First-principles data

When Zn2LaSi2 in P4/mmm is calculated with HSE06 hybrid DFT, the conventional cell volume (Z = 1) is 94.56 Å³ and the volume per atom is 18.91 Å³.
We ran DFT (PBEsol) on Li2ErCuBr6 in C2 and found that its conventional cell volume is 520.2 Å³ and its number of formula units Z is 2.